## tetragonal Ir1 Mn1 Rh14 (P4/mmm, tetragonal)
r²SCAN results
total magnetic moment per atom: 0.00 Bohr magnetons per atom

## NaLaIn2I6 (R3)
r²SCAN results
cell volume per atom: 45.4 Å3/atom